Simulation summary

When Mn12Si5 (R32) is calculated with DFT (PBEsol) (remark: another spin order may be lower), the magnetic moment is 16.11 μB per formula unit.
We ran DFT (r2SCAN) on Mg2CoV2O8 (Cmce) and found that its magnetic moment is 3.00 μB per formula unit.
When Mg16Cr7N24S (Pm) is calculated with DFT (r2SCAN) (remark: the magnetic order is undecided), the magnetic moment is 8.00 μB per formula unit.
When Y4GaSe3 (Cmcm) is calculated with DFT (r2SCAN), the magnetic moment is 0.00 μB per formula unit.